First-principles data

half-Heusler MgCuSb in F4̄3m by r2SCAN → net moment 0.00 μB/formula unit
monoclinic Sr₂FeNbO₆ in P2₁/c by r2SCAN (remark: not the ground state) → magnetic moment per formula unit 5.0 μB
tetragonal MnFeAl₄ in P4/mmm by PBEsol (remark: other calculations of this phase find no net moment) → net magnetic moment 0.96 μB per formula unit
tetragonal KLiN₂ in P4₂/mmc by PBE → magnetic moment 0.37 μB/formula unit
tetragonal RuTiAl in I4mm by PBEsol (remark: doubtful: it relaxed to a cell whose proportions differ from the given one's by over 8%; another spin order may be lower) → total magnetic moment per formula unit 0.63 μB
CsK2MnF6 in I4/mmm by PBE+U (remark: another spin order may be lower) → magnetic moment 4.0 μB/formula unit
hexagonal KBaScMoO₆ in P6₃mc by r2SCAN → total spin moment 0.00 μB/formula unit
rhombohedral Zr₂Re₃Co in R3̄m by r2SCAN → net magnetisation per formula unit 2.05 μ_B